At the r2SCAN meta-GGA level, iron incorporated on the copper sublattice (FeCu) in Mg3Y3Cu2Zn [P31m] (substitution level 1/6) shows a unit-cell parameter a of 7.443 Å, a lattice parameter c of 4.041 Å, an average bond length at the dopant site (9 nearest neighbors) of 2.890 Å and a volume change per atom of -0.897 %. According to r2SCAN meta-GGA, CoRhGe2 [Pmc2_1] has a Drude plasma frequency of 1.25 eV, a Fermi-surface rms average of vF of 1.98 ×10⁵ m/s, a ρλ of 68.2 ×10⁻¹⁶ Ω m², an ωp,min of 0.80 eV, a largest principal plasma frequency of 1.66 eV and a ρ0λ along the best axis of 40.6 ×10⁻¹⁶ Ω m².